First-principles data

* AgMgPdZr (F-43m, cubic): optB86b-vdW unit cell volume (Z = 4) 287.9 Å³
* Bi5Hg2Li3Na2 (I4mm, tetragonal): r2SCAN+rVV10 unit cell volume (24 atoms) 606.5 Å³, volume per atom 25.27 Å³
* rock-salt silicon monotelluride: GGA-PBE unit cell volume 195.6 Å³, number of atoms in the cell 8
* Ge4Hf3Si4Zr (C222, orthorhombic): PET-OMat-S (machine-learned potential) unit cell volume 412.8 Å³, number of atoms in the cell 24